1. Pa₂MgSb₂N₂ (C2/m): r²SCAN shifted to the HSE06 gap calculated absorption onset relative to the band gap 0.29 eV, direct optical absorption onset E_onset at 10 μm⁻¹ 1.05 eV, optical absorption coefficient for vertical transitions at a wavelength of 589 nm 49 per μm, limiting efficiency of a 0.5-micrometre-thick solar cell based on the direct absorption spectrum 9.6 %